According to r2SCAN+rVV10, BaScSb (No. 129) has a volume of the unit cell of 195.9 Å³, a number of atoms in the cell of 6 and a volume per atom of 32.65 Å³.
At the r2SCAN+rVV10 level, InAlSe2S (No. 169) shows a unit cell volume (Z = 6) of 754.5 Å³.
According to GGA-PBEsol, Ta2Co3Al3 (No. 115) has a cell volume of 107.6 Å³ and a number of formula units Z of 1.
According to r2SCAN+rVV10, Tl3Sc3US8 (R-3m) has a cell volume V (hexagonal axes) of 1124 Å³, a number of atoms in the cell of 45 and a volume per atom of 24.97 Å³.
At the GGA-PBEsol level, Ti2N (No. 166) shows a volume of the conventional unit cell (hexagonal axes) of 109.8 Å³, a number of formula units Z of 3 and a volume per atom of 12.19 Å³.
At the r²SCAN level, Ga3Al3As4P2 (No. 1) shows a cell volume V of 263.8 Å³, a number of formula units Z of 1 and a volume per atom of 21.98 Å³.
According to GGA-PBEsol, KNa8V3O3S9 (Cc) has a cell volume V of 2068 Å³ and a number of formula units Z of 4.
According to r2SCAN+rVV10, KGdPdO3 (C2/m) has a conventional cell volume (24 atoms) of 355.2 Å³ and a volume per atom of 14.80 Å³.
At the r²SCAN level, Ba2YVO6 (No. 38) shows a volume of the unit cell of 309.8 Å³ and a number of atoms in the cell of 20.
According to GGA-PBEsol, Ni2As (P-62m) has a volume of the unit cell of 109.2 Å³, a number of formula units Z of 3 and a volume per atom of 12.14 Å³.
At the GGA-PBE level, Nb4O3 (Pm-3m) shows a unit cell volume of 85.40 Å³, a number of formula units Z of 1 and a volume per atom of 12.20 Å³.
According to r2SCAN+rVV10, K3NaPt2As4 (No. 7) has a cell volume (20 atoms) of 444.6 Å³.
At the r²SCAN level, K6ZnO4 (P63mc) shows a volume of the unit cell (22 atoms) of 401.9 Å³.
At the PET-MAD-S 1.6 (machine-learned potential) level, WRu (No. 123) shows a unit cell volume of 29.62 Å³ and a number of formula units Z of 1.
According to HSE06+D3(BJ), AuBF5 (No. 85) has a unit cell volume (14 atoms) of 184.6 Å³ and a volume per atom of 13.19 Å³.
At the r2SCAN+rVV10 level, Cs2Sc18S21 (P-62m) shows a conventional cell volume of 825.3 Å³ and a number of formula units Z of 1.